According to r²SCAN + SOC, DyAuGe (P6_3mc) (remark: The undoped crystal's own electrons and holes change the coefficient by 10 μV/K or more up to 10²⁰ per cm³ at 300 K, up to 10²⁰ at 600 K and up to 10²⁰ at 900 K, and the second set's often at heavier doping and lower temperature too. Those values, of which some even have their sign reversed, hang on the overlap, and on giving electrons and holes the same relaxation time. r2SCAN can close a real gap. In the DFT code and without spin-orbit coupling, HSE06 gives these bands no gap) has a undoped conductivity over relaxation time (300 K) of 26 ×10¹⁸ per Ω m s, a undoped conductivity over relaxation time (600 K) of 31 ×10¹⁸ per Ω m s and a undoped conductivity over relaxation time (900 K) of 37 ×10¹⁸ per Ω m s.
According to PBEsol+DMFT at 600 K with a fixed double counting, paramagnetic, Fe4Pd (I4/mmm) (double counting: fixed, bands: pbesol, kelvin: 600) has a paramagnet's gap by DMFT of 0.0 eV, a paramagnet's largest lasting local moment along one axis by DMFT of 2.49 μB and a largest instantaneous local moment along one axis by DMFT of 2.74 μB.
At the r²SCAN level, Y4Mg3Ru (P4/mmm) shows a net moment of 0.04 μB per atom.
At the r²SCAN+rVV10 level, ordered CdSn0.5Si0.5As2 (I-4) (at 600 K) shows a lattice thermal conductivity within one 100 nm grain (a) of 1.5 W/(m K), a lattice thermal conductivity within one 100 nm grain (b) of 1.5 W/(m K) and a lattice thermal conductivity within one 100 nm grain (c) of 1.3 W/(m K).
At the r²SCAN+rVV10 level, C30H30Dy2N2O16 (P-1) shows an elastic constant (C44) of 10.9 GPa, an elastic constant (C55) of 17.1 GPa, an elastic constant (C66) of 22.0 GPa, an elastic constant (C14) of -1.3 GPa, an elastic constant (C15) of -1.9 GPa and an elastic constant (C16) of -12.3 GPa.
According to r²SCAN + SOC, K3SrMg2Cl9 (P-3m1) has a valence spin splitting of 0.00 meV, a valence spin splitting coefficient α of 0.00 eV Å, a conduction spin splitting of 0.00 meV and a conduction spin splitting coefficient α of 0.00 eV Å.
According to r²SCAN, WRu3Si2 (P4/mmm) has a net moment of 0.00 μB per atom.
At the BLYP level, Fe2Ni (Pnma) shows a net moment of 1.96 μB per atom.
At the r²SCAN+rVV10 level, ordered Mg0.25Zn0.75O (Cm) shows an energy of formation of -1.98 eV per atom.
According to r²SCAN, Ti6Ge5 (Ibam) has a reflectance (450 nm) of 47 %, a reflectance (550 nm) of 50 %, a reflectance (633 nm) of 52 % and a reflectance (650 nm) of 52 %.
At the r²SCAN+rVV10 with HSE06 band edges level, a native Cd interstitial in RbCdCl3 (Pnma) (in the growth that favours it most) (remark: further charges may be stable) shows a formation energy with Fermi level in mid gap of 0.83 eV.
At the r²SCAN level, Pt2ZnAl (P4/mmm) shows a mean Bader charge (Pt) of -1.42 e, a mean Bader charge (Zn) of 0.61 e and a mean Bader charge (Al) of 2.23 e.